According to PBE, Rb2HgSe2 (space group Ibam) has a mass per unit volume of 4.72 g/cm3 and an energy of cohesion of 2.24 eV per atom.
According to r2SCAN, KAgF6 (space group R-3, No. 148) has a mass per unit volume of 3.77 g/cm3, an energy relative to the most stable decomposition products of -29 meV/atom and an energy of cohesion of 2.63 eV per atom.
According to r2SCAN, ZrSn(BO3)2 (space group R-3, No. 148) has a mass per unit volume of 4.48 g/cm3, an energy relative to the most stable decomposition products of 81 meV/atom and an energy of cohesion of 6.46 eV per atom.
According to r2SCAN, Lu2BeO4 (space group P21/m, No. 11) has a mass per unit volume of 8.12 g/cm3 and an energy of cohesion of 6.95 eV per atom.
At the r²SCAN+U level, Ba3Fe2O6 (space group Imm2, No. 44) shows a mass per unit volume of 5.98 g/cm3 and an energy relative to the most stable decomposition products of 66 meV/atom.
At the r2SCAN level, CdCo2Ge (space group Fm-3m, No. 225) shows a mass per unit volume of 9.418 g/cm3, a mean NN distance of 2.589 Å, a length of lattice vector a of 5.978 Å and a mean Cd-site bond distance (CN = 8) of 2.589 Å.
According to r2SCAN, Mn2Ge (space group P4/nmm) has a mass per unit volume of 6.86 g/cm3, an energy relative to the most stable decomposition products of -4 meV/atom, an energy of cohesion of 3.63 eV per atom and a density of states at the Fermi level of 0.43 per eV per atom.
At the r2SCAN level, Co6Zn (space group R-3) shows a mass per unit volume of 8.93 g/cm3, an energy of cohesion of 4.23 eV per atom and a density of states at the Fermi level of 0.79 per eV per atom.
At the r²SCAN+U+rVV10 level, Cs2NaMnBr6 (space group I4/mmm, No. 139) shows a mass per unit volume of 4.27 g/cm3, an energy relative to the most stable decomposition products of 30 meV/atom and a density of states at the Fermi level of 0.10 per eV per atom.
At the r2SCAN level, Rh2F13 (space group P-1, No. 2) shows a mass per unit volume of 3.53 g/cm3, an energy relative to the most stable decomposition products of 55 meV/atom and an energy of cohesion of 2.76 eV per atom.
According to r2SCAN, Na2Fe5O7 (space group C2, No. 5) has a mass per unit volume of 4.18 g/cm3, an energy relative to the most stable decomposition products of 103 meV/atom and an energy of cohesion of 4.78 eV per atom.
According to PBEsol, Ba2BiO2(AsO4) (space group Cmc21) has a mass per unit volume of 5.88 g/cm3.
At the r2SCAN level, Cs5MnO4 (space group P-1, No. 2) shows a mass per unit volume of 4.94 g/cm3 and an energy of cohesion of 3.24 eV per atom.
According to r2SCAN, NaBi2InO6 (space group R3, No. 146) has a mass per unit volume of 7.75 g/cm3 and an energy of cohesion of 3.90 eV per atom.
According to r²SCAN+rVV10, SnAs2S (space group R3m) has a mass per unit volume of 5.22 g/cm3, an energy relative to the most stable decomposition products of 66 meV/atom, an energy of cohesion of 3.36 eV per atom and a density of states at the Fermi level of 0.10 per eV per atom.
According to r2SCAN, KCuAsO4 (space group Cc, No. 9) has a mass per unit volume of 3.93 g/cm3, an energy relative to the most stable decomposition products of -5 meV/atom and an energy of cohesion of 4.13 eV per atom.